Calculated properties

Task: estimate the r2SCAN+rVV10 result for C$_8$H$_{18}$O$_{12}$U (P-1).
Answer: formation energy relative to the convex hull 90 meV per atom, cohesion energy 4.68 eV/atom, volumetric mass density 2.52 g/cc and E$_{form}$ (SOC) -0.993 eV/atom

Task: estimate the HSE result for Cu1 F6 Ni1 Sr1 (C2).
Answer: computed band gap 4.57 eV

Q: What does GGA-PBEsol give for Te1 Zr3 (Pm-3m)?
A: The lowest ω$_{opt}$(Γ) (< 0 if imaginary) is 147.5 1/cm.

Task: estimate the r2SCAN+rVV10 with HSE06 band edges result for MgAu(111)/ZrCl$_2$(0001) (remark: this method failed a lab check: a barrier's change between two metals on one substrate).
Answer: Schottky barrier Φ$_n$ 0.967 eV and Schottky barrier Φ$_p$ 0.401 eV

Task: estimate the r²SCAN result for Ge1 K1 N1 O1 (Pca2$_1$).
Answer: elastic constant C$_{11}$ 151 GPa, elastic constant C$_{12}$ 56.4 GPa, elastic constant C$_{13}$ 37.9 GPa, elastic constant C$_{22}$ 116 GPa, elastic constant C$_{23}$ 45.8 GPa and elastic constant C$_{33}$ 206 GPa

Task: estimate the r²SCAN result for N8 Na4 Nb3 Ta1 (R-3m).
Answer: m$_h$ (∥ ab) 0.28 m_e and c-axis hole mass m$_h$,c 16 m_e

Task: estimate the r²SCAN result for Ge1 Pt1 Sr1 (P2$_1$3).
Answer: size of the Ge NMR quadrupolar coupling C$_Q$ 44.7 MHz and highest Ge NQR frequency 7.46 MHz

Task: estimate the r2SCAN with spin–orbit coupling result for holes in TbVO4 (I41/amd).
Answer: absolute Seebeck coefficient S(T = 300 K) at doping level N = 1e+18 cm⁻³ 730 μV/K, absolute Seebeck coefficient S(T = 300 K) at doping level N = 1e+19 cm⁻³ 532 μV/K, absolute Seebeck coefficient S(T = 300 K) at doping level N = 1e+20 cm⁻³ 336 μV/K and absolute Seebeck coefficient S(T = 300 K) at doping level N = 1e+21 cm⁻³ 158 μV/K

Q: What does r2SCAN+D3(BJ) give for a Ru atom occupying a Ta lattice site in cubic KTaO$_3$ (site fraction 1/8)?
A: The computed largest eigenvalue gap in the neighborhood of the Fermi level is 0.999 eV and the computed HOMO-LUMO energy gap ΔE$_{HL}$ is 0.999 eV.
In the lab, KTaO3 (Pm-3m) shows a band gap of 3.6 eV (n-type).

Task: estimate the r²SCAN result for Cs1 Na1 O4 Os1 (I-4).
Answer: formation energy relative to the convex hull 87 meV per atom, cohesion energy 4.49 eV/atom, volumetric mass density 4.17 g/cc and E$_{form}$ (SOC) -1.461 eV/atom

Q: What does r2SCAN with hybrid band edges give for amorphous B0.9Ti0.1O1.55 on 4H-SiC (remark: a learned potential made the glass; this method failed a lab check: barrier for electrons)?
A: The electron barrier height is 2.231 eV.

Task: estimate the r²SCAN result for F5 O1 Sn2 (C2/m).
Answer: average frequency weighted by the Sn partial VDOS 183 1/cm, average frequency weighted by the O partial VDOS 482 1/cm and average frequency weighted by the F partial VDOS 281 1/cm

Q: What does r2SCAN with HSE06 band edges give for interstitial Ti in orthorhombic CaTiO3 (Pnma) (in the growth that favours it most) (remark: further charges may be stable; By its imaginary polar vibration the perfect crystal would distort at 0 K, and these numbers are for the undistorted form)?
A: The formation energy in the +4 charge state with the Fermi level at the valence band maximum is -11.54 eV and the formation energy in the +3 charge state with the Fermi level at the valence band maximum is -8.03 eV.

Task: estimate the r2SCAN-L result for Zn substituting for Al in Mg3Ag4Al (R-3m) (1 in 4).
Answer: electronic density of states near the Fermi level (within about 0.4 eV) 0.270 states/eV per atom

Q: What does r²SCAN give for Te4 Y3 (Cmmm)?
A: The ΔE$_f$ is -1.68 eV/atom.

Q: What does r2SCAN+D3(BJ) give for C8H5FN2O6 (P-1)?
A: The ΔE$_f$ is -0.33 eV/atom.

Q: What does evGW@r2SCAN give for Ga1 In2 P3 (I-4m2)?
A: The computed band gap is 1.78 eV.

Task: estimate the GGA-PBEsol result for the (10-1) surface of Sc6GeSe5 (C2/m).
Answer: γ$_{surf}$ 0.61 J m⁻²

Q: What does r²SCAN give for Ag4 Al3 Cr1 Mg8 Te16 (P-4m2)?
A: The volumetric mass density is 4.50 g/cc, the decomposition energy (negative if stable) is 44 meV per atom, the cohesion energy is 3.06 eV/atom and the electronic density of states at the Fermi level N(E$_F$) is 0.08 per eV per atom.

Task: estimate the r²SCAN result for SrCaSn4 (F-43m).
Answer: bulk modulus B$_0$ 42 GPa

Task: estimate the HSE result for Ba2CuPuO6 (I4/m).
Answer: maximum magnitude of the atomic-sphere moment μ(Cu) 0.72 μ_B and maximum magnitude of the atomic-sphere moment μ(Pu) 0.14 μ_B

Q: What does r2SCAN shifted to the HSE06 gap give for Ca1 O6 Rh1 Sr2 (P2$_1$/c)?
A: The n(0) is 2.67, the optical dielectric constant is 7.14, the RI at 589 nm is 2.95, the double refraction at long wavelengths is 0.054, the birefringence value (Δn) at λ = 589 nm is 0.277 and the direct absorption onset at α = 1 μm⁻¹ is 1.55 eV.

Task: estimate the r²SCAN result for Ag2FeSn3Se8 (R-3m).
Answer: magnetic moment 0.00 μ_B/atom

Task: estimate the r2SCAN+rVV10 result for La2 Pa1 Rb2 Se6 (C2/m).
Answer: magnetic moment 0.09 μ_B/atom

Task: estimate the r²SCAN result for Au2Ge3 (P63/mmc).
Answer: R at λ = 450 nm 70 %, R at λ = 550 nm 74 %, R at λ = 633 nm 75 % and R at λ = 650 nm 74 %

Task: estimate the r²SCAN result for Hf2Pd on ZnO(000-1).
Answer: interfacial energy γ -4.36 J m⁻²

Task: estimate the r2SCAN shifted to the HSE06 gap result for Eu2 H6 Mg1 (P-3m1).
Answer: n(0) 2.39, optical dielectric constant 5.73, RI at 589 nm 2.89, double refraction at long wavelengths 0.119, birefringence value (Δn) at λ = 589 nm 0.484 and direct absorption onset at α = 1 μm⁻¹ 2.16 eV

Task: estimate the r2SCAN+rVV10 result for C$_2$H$_4$ONF (P-1).
Answer: electron DOS mass m$_{de}$ 1.6 m_e, effective conduction band density of states (300 K) 5.2e+19 per cm³, splitting between the lowest and second-lowest conduction bands 0.80 eV, hole effective mass m$_h$* 4.0 m_e, hole DOS mass m$_{dh}$ 7.5 m_e and hole effective density of states (Nv) at 300 K 5.2e+20 per cm³

Task: estimate the r²SCAN result for Al4 Cu5 Zn1 (P4/mmm).
Answer: electronic DOS at the Fermi energy 0.23 per eV per atom

Task: estimate the r²SCAN result for Ta3B2 (P4/mbm) (at 600 K).
Answer: frequency ω at which the normalized cumulative κ$_L$ reaches 50% 130 1/cm and frequency ω at which the normalized cumulative κ$_L$ reaches 90% 181 1/cm

Q: What does r²SCAN give for MgCo4Ge6 (I-42m)?
A: The main component V$_{zz}$ of the EFG tensor at Mg is 1.70 ×10²¹ V/m², the quadrupole asymmetry parameter for magnesium is 0.00, the size of the Mg NMR quadrupolar coupling C$_Q$ is 8.20 MHz, the highest Mg NQR frequency is 2.46 MHz, the main component V$_{zz}$ of the EFG tensor at Co is -3.29 ×10²¹ V/m² and the quadrupole asymmetry parameter for cobalt is 0.47.

Q: What does r2SCAN+rVV10 give for the Nb2 Se9 (01-1) surface (P-1) (terminated by 3 Se, with 2 Se beneath)?
A: The mean tensile surface stress (τ$_{11}$ + τ$_{22}$)/2 is 0.0 N/m.